Within DFT (r2SCAN), PdGeTeO6 in P-31c is found to have a minimum germanium–oxygen bond distance d_min of 1.90 angstrom, a minimum tellurium–oxygen bond distance d_min of 1.93 angstrom and a minimum palladium–oxygen bond distance d_min of 2.25 angstrom. Within r²SCAN+rVV10, C₈H₅FeNO₂S in No. 11 is found to have a m*_DOS (electrons) of 13 mₑ, a CB effective density of states at 300 K of 1.1e+21 cm^-3, an energy offset of the second conduction band from the first of 0.00 eV, an effective mass of a hole (m*h) of 13 mₑ, a valence band DOS mass of 14 mₑ and an effective density of states in the valence band at 300 K of 1.3e+21 cm^-3. A N-for-O substitution (NO) in Rh2O3(II)-type alumina (site 8d at 0.15 0.39 0.4) was studied in r²SCAN with HSE06 band edges, where its PL band width W(300 K) for electron capture by the 0 state equals 0.89 eV. Within DFT (r2SCAN), SrCaLa₂In₄ intermetallic in No. 166 is found to have a modulus of elasticity in shear of 22.2 GPa, a Young's modulus E of 56.7 GPa, a ν of 0.28, a density ρ of 5.80 g/cm3, a bulk modulus of elasticity of 42.7 GPa and a universal anisotropy factor AU of 2.4. Within hybrid DFT (HSE06), Cu3AsS2Se2 in C2 is found to have a volume per atom of 20.0 Å³/atom. zirconium aluminum silicide (Zr₂AlSi₂) in No. 71 was studied in MACE-MPA-0 (machine-learned potential), where its volume per atom equals 17.0 Å³/atom. A Ga-site vacancy (v(Ga)) in gallium vanadate in No. 12 was studied in r²SCAN with HSE06 band edges (remark: further charges may be stable), where its zero-phonon line for electron capture in charge state +1 equals 2.09 eV, its dFC (electron capture, initial charge state +1) equals 1.05 eV, its average phonon energy ⟨ħω⟩ for electron trapping at a defect of charge +1 equals 72 meV, its S (Huang–Rhys, lower bound) for e⁻ capture at q = +1 equals 14.5, its classical barrier for electron capture by multiphonon emission at a center of charge +1 equals 0.26 eV and its emission maximum assuming radiative electron capture by a center of charge +1 equals 1.04 eV. Within DFT (r2SCAN), francium silver fluoride (FrAgF₆) in No. 166 is found to have a ΔHf of -1.51 eV per atom.